HgLi2GeS2Se2 [Fmm2]
functional: BEEF-vdW
cell volume V: 761.7 Å³
number of formula units Z: 4

Al4CdSb4O [R3m]
functional: HSE
cell volume V (hexagonal axes, Z = 3): 804.0 Å³

Zn2Ag6Au [C2/m]
functional: r²SCAN
cell volume V: 298.5 Å³
number of atoms in the cell: 18

Au4Ru4Mo3Ta [Imm2]
functional: MACE-MPA-0 (machine-learned potential)
cell volume V (Z = 2): 384.5 Å³
volume per atom: 16.02 Å³